Simulation summary

Formula; Space group; Functional; Formation energy [eV/atom]
LiGeP; R3m; LDA; -0.3